Simulation summary

Formula; Symmetry; Method; States at the Fermi level [per eV per atom]
CePu2PN5; I4/mcm; r2SCAN; 0.49
CaScCu4; F-43m; r2SCAN; 0.59
TiTaNb; Fmm2; r2SCAN; 1.38
Pt2NiAl; I4/mmm; r2SCAN; 0.59
Li4CaYb2As2P2; Immm; r2SCAN; 0.54
RhCu; Pmmn; r2SCAN; 1.03
Ti2FeNiPd2Al2; P-4m2; r2SCAN; 0.55
HoRhIn5; P4/mmm; r2SCAN; 0.29
BaMg3Au; Pm-3m; r2SCAN; 0.27
Ti2CSe; R3m; r2SCAN; 0.17
SrCoNiSi2; I-4m2; r2SCAN; 0.40
LaMg2PtSi; I4mm; r2SCAN; 0.36
Ca2CuP2; C2/m; r2SCAN; 0.073
Yb3Cu4Si4; Immm; r2SCAN; 1.28
NiRhPtSn; F-43m; r2SCAN; 0.80
Ca2Cu3Si2; C2/m; r2SCAN; 0.40
Hf2ZrAs; Cmcm; r2SCAN; 0.56
AgAuAl; Cmcm; r2SCAN; 0.23
SnBF4; P21/c; r2SCAN; 0.010
MnPd6Al; P4/mmm; r2SCAN; 0.80
La2Cu4Zn5; Fmmm; r2SCAN; 0.43
Cu4Au5Ga2; C2/m; r2SCAN; 0.27
TmCuAs2; P4/nmm; r2SCAN; 0.19
SnBi3; Pmmn; r²SCAN+rVV10; 0.42
Au5Zn5Ga2; P-1; r2SCAN; 0.28
Y3RhIn2Al3; P-62m; r2SCAN; 0.32
Ba2In3Bi2; C2/m; r²SCAN+rVV10; 0.36
Sr3Mn2IrO9; P-3m1; r²SCAN+U; 0.28
NiCu2Ga8; C2/m; r2SCAN; 0.35
FeCu4Au5; P4/mmm; r2SCAN; 0.36
La4AuPTe2; P2/m; r²SCAN+rVV10; 0.76
Sr2Pt6BAs; I4mm; r2SCAN; 0.17